r²SCAN predicts that scheelite-type yttrium arsenate has a volume of the conventional unit cell of 279.8 Å³, a number of formula units Z of 4 and a volume per atom of 11.66 Å³.
r2SCAN+rVV10 predicts that Ru2Sc [P63/mmc] has a volume of the conventional unit cell (12 atoms) of 192.0 Å³ and a volume per atom of 16.00 Å³.
PBEsol gives CuPt3CaBa [R3m] a volume of the conventional unit cell (hexagonal axes, Z = 3) of 340.7 Å³.
HSE06 gives HfBa2OS3 [Immm] a volume of the conventional unit cell (14 atoms) of 335.6 Å³ and a volume per atom of 23.97 Å³.
r²SCAN predicts that SnSi7 [P-43m] has a volume of the conventional unit cell (8 atoms) of 173.5 Å³.
r²SCAN predicts that IrCo3 [Imm2] has a volume of the conventional unit cell of 94.24 Å³ and a number of formula units Z of 2.
GFN1-xTB (tight binding) predicts that Al3Ga4PAs6 [R3m] has a volume of the conventional unit cell (hexagonal axes, 42 atoms) of 958.2 Å³.
r²SCAN gives Ti4InN5 [R-3m] a volume of the conventional unit cell (hexagonal axes, 30 atoms) of 303.3 Å³.
r2SCAN+U predicts that RuTl2O4 [Pnma] has a volume of the conventional unit cell (28 atoms) of 537.0 Å³ and a volume per atom of 19.18 Å³.
r2SCAN+rVV10 gives Bi2PbPo2 [P-3m1] a volume of the conventional unit cell (15 atoms) of 542.2 Å³ and a volume per atom of 36.15 Å³.
r²SCAN predicts that Sr6IrZn2 [P21/c] has a volume of the conventional unit cell (Z = 2) of 703.4 Å³.
r²SCAN gives pseudobrookite TiGa2O5 a volume of the conventional unit cell (32 atoms) of 354.9 Å³.
MACE-MPA-0 (machine-learned potential) predicts that CaSr [R-3m] has a volume of the conventional unit cell (hexagonal axes, 6 atoms) of 290.1 Å³ and a volume per atom of 48.35 Å³.
AM05 gives Ni2PdIn4 [R-3m] a volume of the conventional unit cell (hexagonal axes, Z = 3) of 398.8 Å³.
r²SCAN gives Cu2PbBaF8 [I422] a volume of the conventional unit cell (24 atoms) of 372.0 Å³.
r2SCAN+rVV10 predicts that Sn4MgSe5 [C2/m] has a volume of the conventional unit cell of 517.4 Å³ and a number of atoms in the cell of 20.
r²SCAN predicts that InHCl2 [Immm] has a volume of the conventional unit cell (Z = 2) of 176.7 Å³.
r2SCAN+rVV10 gives W7S22 [P1] a volume of the conventional unit cell of 633.1 Å³ and a number of atoms in the cell of 29.
r²SCAN predicts that In7Mg12Ba2 [P-3] has a volume of the conventional unit cell of 560.9 Å³ and a number of atoms in the cell of 21.
r²SCAN predicts that Ni4SrSi [Cmmm] has a volume of the conventional unit cell of 170.2 Å³ and a number of atoms in the cell of 12.
PBEsol+D3(BJ) predicts that MgNa2SeS [I212121] has a volume of the conventional unit cell of 500.7 Å³ and a number of atoms in the cell of 20.
PBEsol gives SnInAu6 [P4/mmm] a volume of the conventional unit cell (Z = 1) of 145.6 Å³.
r²SCAN gives InMgLi [I4mm] a volume of the conventional unit cell (Z = 2) of 123.1 Å³.
WC predicts that HgCdCs2F6 [Fm-3m] has a volume of the conventional unit cell of 740.5 Å³ and a number of formula units Z of 4.